{"compound": "K₂HgUI₆", "space_group": "R3", "method": "r2SCAN+U", "unit cell volume (hexagonal axes) [Å³]": 1543, "number of formula units Z": 3}
{"compound": "HfTi₃S₃Se₅", "space_group": "Pm", "method": "vdW-DF3-opt1", "volume of the conventional unit cell (12 atoms) [Å³]": 252.2}